According to DFT (r2SCAN), Dy2S3 (space group Pnma) (remark: 4f levels left out) has a hull distance of 13 meV per atom and a theoretical density of 6.52 g/cm3. Experiment gives it a density of 6.55 g/cm³ (orthorhombic).

At the DFT (r2SCAN) level, ScHfPt4Al2 (space group P-6m2) shows a per-atom electron population of the occupied Al(3p) states of 2.3 and a band center ε_3p − E_F of occupied Al states of -3.70 eV.

According to DD-RSH-CAM, N vacancy in GaAl3N4 (space group Pmn21) (site 4b at 0.24 0.66 0.38) has a (2+/3+) level relative to the valence band maximum of 1.27 eV, a (2+/3+) level's depth below the conduction band minimum of 4.46 eV, a (1+/2+) level relative to the valence band maximum of 1.38 eV, a (1+/2+) level's depth below the conduction band minimum of 4.35 eV, a (0/1+) level relative to the valence band maximum of 4.55 eV and a (0/1+) level's depth below the conduction band minimum of 1.19 eV.

At the r2SCAN+rVV10 level, K3PmTb2Te6 (space group C2/m) shows a hole eff. mass (b direction) of 0.38 m_0, a hole effective mass along [100] of 0.38 m_0 and an effective mass of holes along c* of 2.1 m_0.

According to r2SCAN+U, monoclinic Mn2Ti3O8 (space group C2/m, #12) has a B/G ratio of 3.91, a longitudinal elastic wave velocity (v_l) of 6.97 km/s, a shear wave velocity of 3.04 km/s, an average acoustic velocity of 3.43 km/s, a θ_Debye of 455 K and a minimum phonon thermal conductivity of 1.4 W/(m·K).

According to derived from the study of a defect (r2SCAN, against HSE06's band edges), and from the study of self-trapping (r2SCAN, with the carrier's self-interaction removed), tetragonal Mg2TiO4 (space group P4122, #91) has a hole-to-proton replacement energy of -1.23 eV.

According to DFT (r2SCAN), monoclinic La4Ni6Al23 (space group C2/m, #12) has a plasma frequency ω_p of 2.98 eV, a Fermi-surface rms average of v_F of 4.79 ×10⁵ m/s, a product of electrical resistivity ρ and carrier mean free path λ of 28.3 ×10⁻¹⁶ Ω m², a lowest plasma frequency ω_p of 2.10 eV, a ħω_p (max) of 4.06 eV and a product of bulk resistivity and mean free path (ρ_0λ) along the optimal axis of 16.2 ×10⁻¹⁶ Ω m².

According to DFT (r2SCAN), trigonal SrIr2P2 (space group P3221, #154) (at 600 kelvin) has a frequency at which the normalised accumulated lattice thermal conductivity reaches 50% of 49 cm^-1 and a frequency at which the normalised accumulated lattice thermal conductivity reaches 90% of 100 cm^-1.

According to r2SCAN with HSE06 band edges, N vacancy in Mg4P6N12S (space group I-43m) has a PL band width W(300 K) for electron capture by the +1 state of 0.84 eV.

At the DFT (r2SCAN) level, K3NpZr2S6 (space group C2/m) shows a Bader volume averaged over K sites of 20.3 Å^3, a Bader volume averaged over Np sites of 20.7 Å^3, a Bader volume averaged over Zr sites of 14.1 Å^3 and a Bader volume averaged over S sites of 29.8 Å^3.

According to HISS, monoclinic Cd2Sn2AsSb3 (space group C2, #5) has a calculated bandgap energy of 0.51 eV.

According to r2SCAN+rVV10, RbCaF3(110) [Pm-3m] grown on CuGaSe2(110) [I-42d] has a W_sep of 0.619 J/m2, a shortest distance across the interface of 1.93 Å and an interface dipole potential of -1.68 eV.

According to r2SCAN+rVV10, cubic K2CuInCl6 (space group Fm-3m, #225) has a minimum copper–chlorine bond distance d_min of 2.46 Å, a minimum indium–chlorine bond distance d_min of 2.52 Å and a minimum potassium–chlorine bond distance d_min of 3.52 Å.

At the hybrid DFT (HSE06) level, orthorhombic TlCuZrSeS2 (space group Cmcm, #63) shows a calculated bandgap energy of 1.22 eV.

According to DFT (r2SCAN), Mg3(AsO4)2 (space group Cmce) has a formation energy of -2.23 eV atom⁻¹. In experiments on Mg3(AsO4)2 (phase not stated), the formation enthalpy is -3059.8 kJ/mol (single crystal, 298.15 K).

According to r2SCAN+rVV10, monoclinic SrCuScTe3 (space group P21/m, #11) has a C46 of -0.6 GPa.